Calculated properties

r²SCAN+rVV10 predicts that monoclinic Sc2Bi2Se4TeS (space group C2/m) has a conduction-band effective mass of 0.58 mₑ.

r²SCAN gives Zr3RhAu2Zn3 (space group P-62m) a Zr 4d electron count per atom (filled states) of 3.3, a barycentre of the filled part of the Zr 4d band referenced to the Fermi energy of -2.23 eV, a Rh 4d electron count per atom (filled states) of 8.5, a barycentre of the filled part of the Rh 4d band referenced to the Fermi energy of -2.66 eV, an Au 5d electron count per atom (filled states) of 9.5 and a barycentre of the filled part of the Au 5d band referenced to the Fermi energy of -5.54 eV.

r²SCAN predicts that Mg2Ag5Ga4 (space group Immm) has a L* of 86, a CIELAB a* of -1, a CIELAB b* of 0.00 and a chroma C* of 1.

r²SCAN gives Ba3Au2Al3 (space group Cmcm) a hyperbolic bandwidth of 0.00 eV and a mean imaginary dielectric constant ε₂ due to interband transitions at wavelengths of 800 to 2500 nm of 30.